Calculated properties

Compound & Space group & Functional & Remark & Result \\
\hline
P2 S8 Yb3 & P-3m1, No. 164 & r²SCAN+rVV10 & - & formation energy relative to the convex hull 101 meV/atom; cohesion energy 4.23 eV per atom; total density of states (TDOS) at EF 0.50 per eV per atom; Sommerfeld constant without mass enhancement 15.5 mJ/(mol K²); density ρ 4.04 g/cm^3; formation energy with SOC -1.268 eV per atom \\
Si1 Ti3 & Pmmn, No. 59 & r2SCAN & - & formation energy relative to the convex hull 56 meV/atom; cohesion energy 5.16 eV per atom; total density of states (TDOS) at EF 0.61 per eV per atom; Sommerfeld constant without mass enhancement 5.72 mJ/(mol K²); density ρ 4.62 g/cm^3 \\
Ca2 Ge1 P3 Rh4 & P-4m2, No. 115 & r2SCAN & - & formation energy relative to the convex hull 83 meV/atom; cohesion energy 4.96 eV per atom; total density of states (TDOS) at EF 0.37 per eV per atom; Sommerfeld constant without mass enhancement 8.7 mJ/(mol K²); density ρ 6.68 g/cm^3 \\
Cr2 Mn3 V1 & P4/mmm, No. 123 & r2SCAN & - & formation energy relative to the convex hull 0.0 meV/atom; cohesion energy 3.64 eV per atom; total density of states (TDOS) at EF 0.46 per eV per atom; Sommerfeld constant without mass enhancement 6.42 mJ/(mol K²); density ρ 6.35 g/cm^3 \\
amorphous Al0.56Nb0.44Ox & - & r²SCAN+rVV10 & a learned potential made the glass & phonon entropy Sph (T = 300 K) 1.94 k_B per atom; zero point energy EZP 81.7 meV/atom \\
V6WCr & Cmmm & r2SCAN & - & formation energy relative to the convex hull 34 meV/atom; cohesion energy 4.93 eV per atom; total density of states (TDOS) at EF 1.22 per eV per atom; Sommerfeld constant without mass enhancement 23.04 mJ/(mol K²); density ρ 8.36 g/cm^3; formation energy with SOC 0.007 eV per atom \\
silver gallium oxide (AgGaO2) & C2/m, No. 12 & PET-OMAD-S (machine-learned potential) & - & mean coefficient of linear thermal expansion at room temperature 7.954 ppm/°C; Grüneisen constant γ at room temperature 1.226; Cp(300 K) 81.00 J/(mol K); absolute entropy at 298.15 K 92.24 J/(mol K) \\
Nb3Fe2Cu & P4/mmm & PBEsol+DMFT & - & coefficient of the T-linear term in the electronic heat capacity 34.782 mJ/(mol K²) \\
Ge6 La4 Zn7 & C2/m, No. 12 & r2SCAN & - & formation energy relative to the convex hull 61 meV/atom; cohesion energy 3.46 eV per atom; total density of states (TDOS) at EF 0.35 per eV per atom; Sommerfeld constant without mass enhancement 14.1 mJ/(mol K²); density ρ 6.75 g/cm^3 \\
Cu5 Pd1 & C2/m, No. 12 & r2SCAN & - & formation energy relative to the convex hull 6 meV/atom; cohesion energy 3.99 eV per atom; total density of states (TDOS) at EF 0.30 per eV per atom; Sommerfeld constant without mass enhancement 4.20 mJ/(mol K²); density ρ 9.72 g/cm^3 \\
Ag1 Cu1 F6 Ga1 & C2/c, No. 15 & r2SCAN & - & constant-volume heat capacity (Cv, 50 K) 50.4 J/(mol K); constant-volume heat capacity (Cv, 100 K) 102.6 J/(mol K); constant-volume heat capacity (Cv, 200 K) 164.7 J/(mol K); constant-volume heat capacity (Cv, 298 K) 191.7 J/(mol K); constant-volume heat capacity (Cv, 600 K) 215.1 J/(mol K); constant-volume heat capacity (Cv, 1000 K) 221.4 J/(mol K) \\
B4 Os4 U1 & I4_1/acd, No. 142 & r2SCAN & - & formation energy relative to the convex hull 49 meV/atom; cohesion energy 7.30 eV per atom; total density of states (TDOS) at EF 0.14 per eV per atom; Sommerfeld constant without mass enhancement 3.06 mJ/(mol K²); density ρ 16.16 g/cm^3; formation energy with SOC -0.322 eV per atom \\